Computed values

lanthanum zirconate pyrochlore by PET-OMAD-S+D3(BJ) (machine-learned potential) → conventional cell volume (Z = 8) 1240 Å³
tetragonal SrSnO3 [I4/mcm] by rigid-ion Morse (force field) → unit cell volume 267.6 Å³, number of formula units Z 4
orthorhombic scandium niobate (ScNbO4) [Pnc2] by r²SCAN → conventional cell volume (Z = 2) 140.2 Å³
tetragonal MoZr3C4 [I4/mmm] by r²SCAN → volume of the conventional unit cell 196.2 Å³, number of atoms in the cell 16, volume per atom 12.26 Å³
LiHf2N3 [P-3m1] by DFT-LDA → cell volume 66.43 Å³, number of formula units Z 1
hexagonal Bi2AuZr6 [P-62m] by r²SCAN → cell volume V (9 atoms) 207.7 Å³, volume per atom 23.08 Å³
monoclinic CoTi4S8 [C2/m] by PET-OMat-S (machine-learned potential) → unit cell volume 447.7 Å³, number of formula units Z 2
Ca2Zn2SiAl [P-6m2] by GGA-PBEsol → volume of the unit cell 124.4 Å³, number of formula units Z 1
CrRuFeGa [F-43m] by PET-OMat-S (machine-learned potential) → unit cell volume 200.6 Å³, number of formula units Z 4, volume per atom 12.54 Å³
InGaTe5 [Cmc21] by rVV10 → unit-cell volume 977.6 Å³, number of atoms in the cell 28
orthorhombic SnPb2STeSe [Imm2] by MACE-MPA-0 (machine-learned potential) → unit cell volume 365.7 Å³, number of atoms in the cell 12
hexagonal TiWSe2Te2 [P-6m2] by rev-vdW-DF2 → unit-cell volume 140.6 Å³, number of formula units Z 1
LiTiO2 [Fd-3m] by r²SCAN → cell volume V (Z = 16) 577.3 Å³
rhombohedral Ni2Mn3RhFe2 [R3m] by PET-OMat-S (machine-learned potential) → volume of the conventional unit cell (hexagonal axes, Z = 3) 276.0 Å³
cubic InAgPtZr [F-43m] by r²SCAN → cell volume V 296.0 Å³, number of atoms in the cell 16
tetragonal PrOF [P4/nmm] by HSE → cell volume 79.97 Å³, number of formula units Z 2